Crystal; Space group; Theory; Result
NaB3O5; P21/c; rev-vdW-DF2; volume of the unit cell (108 atoms) 1203 Å³
AgTaS3; R3c, rhombohedral; PET-OMAD-S+D3(BJ) (machine-learned potential); "volume of the unit cell (hexagonal axes) 566.3 Å³; number of atoms in the cell 30"
BaHgAs; P-6m2, hexagonal; LDA; "volume of the unit cell 84.30 Å³; number of atoms in the cell 3"
SiGe2P4; P21/m; r²SCAN; "volume of the unit cell 319.3 Å³; number of atoms in the cell 14"
CsSrH2F; P4/mmm, tetragonal; PBEsol; "volume of the unit cell 108.8 Å³; number of atoms in the cell 5"
Ba2CaRu3O9; R-3m, rhombohedral; PBEsol; volume of the unit cell (hexagonal axes, Z = 3) 583.2 Å³
CsSr3Cu11AuO16; C2/m; HSE06; volume of the unit cell (Z = 2) 937.0 Å³
V5P3; P63/mcm; r²SCAN; volume of the unit cell (Z = 2) 198.7 Å³